DFT results

Crystal & Symmetry & Theory & Result \\
\hline
ordered Zr0.5Ti0.5N & P4/mmm, no. 123 & r2SCAN & isobaric heat capacity at 300 K 40.6 J/(mol K); specific heat capacity at 300 K 0.486 J/(g K); electronic part of the specific heat 0.6 J/(mol K) \\
Cu3V2O8 & P21/c & r2SCAN & heat capacity Cv at 50 K 38 J/(mol K); heat capacity Cv at 100 K 104 J/(mol K); heat capacity Cv at 200 K 194 J/(mol K); heat capacity Cv at 298 K 242 J/(mol K); heat capacity Cv at 600 K 296 J/(mol K); heat capacity Cv at 1000 K 313 J/(mol K) \\